Computed values

Tl4TeSe4 (space group C2/m) was studied in r2SCAN+rVV10, where its interband imaginary permittivity ε″ at 0.5 eV equals 0.34, its interband imaginary permittivity ε″ at 0.75 eV equals 1.3, its interband imaginary permittivity ε″ at 1 eV equals 2.8, its interband imaginary permittivity ε″ at 1.25 eV equals 6.9, its interband imaginary permittivity ε″ at 1.5 eV equals 15 and its interband imaginary permittivity ε″ at 2 eV equals 25.

Within r²SCAN, PrNiP (space group P63/mmc) is found to have an interband imaginary permittivity ε″ at 3 eV of 7.7 and an interband imaginary permittivity ε″ at 5 eV of 8.3.

Zr10Bi3Sb3 (space group P-62m) was studied in r²SCAN, where its interband imaginary permittivity ε″ at 3 eV equals 14 and its interband imaginary permittivity ε″ at 5 eV equals 11.

Within r²SCAN, Y2Rh5InGa2 (space group P4/mbm) is found to have an interband imaginary permittivity ε″ at 0.5 eV of 40, an interband imaginary permittivity ε″ at 0.75 eV of 24, an interband imaginary permittivity ε″ at 1 eV of 33, an interband imaginary permittivity ε″ at 1.25 eV of 29, an interband imaginary permittivity ε″ at 1.5 eV of 28 and an interband imaginary permittivity ε″ at 2 eV of 19.

Within r²SCAN, Pd2AuZn3 (space group P4/mmm) is found to have an interband imaginary permittivity ε″ at 3 eV of 6.0 and an interband imaginary permittivity ε″ at 5 eV of 5.7.

Li2Mg3Au2Cd (space group P-4m2) was studied in r²SCAN, where its interband imaginary permittivity ε″ at 0.5 eV equals 58, its interband imaginary permittivity ε″ at 0.75 eV equals 32, its interband imaginary permittivity ε″ at 1 eV equals 23, its interband imaginary permittivity ε″ at 1.25 eV equals 12, its interband imaginary permittivity ε″ at 1.5 eV equals 6.2 and its interband imaginary permittivity ε″ at 2 eV equals 2.8.

beta-MoB was studied in r²SCAN, where its interband imaginary permittivity ε″ at 0.5 eV equals 36, its interband imaginary permittivity ε″ at 0.75 eV equals 33, its interband imaginary permittivity ε″ at 1 eV equals 39, its interband imaginary permittivity ε″ at 1.25 eV equals 37, its interband imaginary permittivity ε″ at 1.5 eV equals 40 and its interband imaginary permittivity ε″ at 2 eV equals 18.

Ti2Nb5Rh (space group Pbam) was studied in r²SCAN, where its interband imaginary permittivity ε″ at 0.5 eV equals 126, its interband imaginary permittivity ε″ at 0.75 eV equals 73, its interband imaginary permittivity ε″ at 1 eV equals 50, its interband imaginary permittivity ε″ at 1.25 eV equals 40, its interband imaginary permittivity ε″ at 1.5 eV equals 33 and its interband imaginary permittivity ε″ at 2 eV equals 23.

Within r²SCAN, Ni9Ge2As (space group P4/mmm) is found to have an interband imaginary permittivity ε″ at 0.5 eV of 27, an interband imaginary permittivity ε″ at 0.75 eV of 28, an interband imaginary permittivity ε″ at 1 eV of 47, an interband imaginary permittivity ε″ at 1.25 eV of 75, an interband imaginary permittivity ε″ at 1.5 eV of 59 and an interband imaginary permittivity ε″ at 2 eV of 25.

Within r²SCAN, ScZr2AgN (space group P4/mmm) is found to have an interband imaginary permittivity ε″ at 0.5 eV of 13, an interband imaginary permittivity ε″ at 0.75 eV of 21, an interband imaginary permittivity ε″ at 1 eV of 22, an interband imaginary permittivity ε″ at 1.25 eV of 19, an interband imaginary permittivity ε″ at 1.5 eV of 18 and an interband imaginary permittivity ε″ at 2 eV of 15.

Sc4PdAl12 (space group Im-3m) was studied in r²SCAN, where its interband imaginary permittivity ε″ at 0.5 eV equals 84, its interband imaginary permittivity ε″ at 0.75 eV equals 60, its interband imaginary permittivity ε″ at 1 eV equals 42, its interband imaginary permittivity ε″ at 1.25 eV equals 32, its interband imaginary permittivity ε″ at 1.5 eV equals 30 and its interband imaginary permittivity ε″ at 2 eV equals 29.

Within r²SCAN, ZrAl3-type Pd3Tl is found to have an interband imaginary permittivity ε″ at 0.5 eV of 57, an interband imaginary permittivity ε″ at 0.75 eV of 74, an interband imaginary permittivity ε″ at 1 eV of 79, an interband imaginary permittivity ε″ at 1.25 eV of 47, an interband imaginary permittivity ε″ at 1.5 eV of 41 and an interband imaginary permittivity ε″ at 2 eV of 20.

Within r²SCAN, ordered W0.1Mo0.9 (space group P4/mmm) is found to have an interband imaginary permittivity ε″ at 0.5 eV of 19, an interband imaginary permittivity ε″ at 0.75 eV of 20, an interband imaginary permittivity ε″ at 1 eV of 21, an interband imaginary permittivity ε″ at 1.25 eV of 18, an interband imaginary permittivity ε″ at 1.5 eV of 21 and an interband imaginary permittivity ε″ at 2 eV of 30.

Within r²SCAN, Fe2ZrAl (space group Fm-3m) is found to have an interband imaginary permittivity ε″ at 3 eV of 17 and an interband imaginary permittivity ε″ at 5 eV of 9.2.

ScZrAu2Ga2 (space group P-6m2) was studied in r²SCAN, where its interband imaginary permittivity ε″ at 3 eV equals 13 and its interband imaginary permittivity ε″ at 5 eV equals 9.7.

Sr3YFe2O9 (space group P-3m1) was studied in r2SCAN+U, where its interband imaginary permittivity ε″ at 0.5 eV equals 14, its interband imaginary permittivity ε″ at 0.75 eV equals 4.2, its interband imaginary permittivity ε″ at 1 eV equals 4.6, its interband imaginary permittivity ε″ at 1.25 eV equals 3.9, its interband imaginary permittivity ε″ at 1.5 eV equals 3.4 and its interband imaginary permittivity ε″ at 2 eV equals 2.8.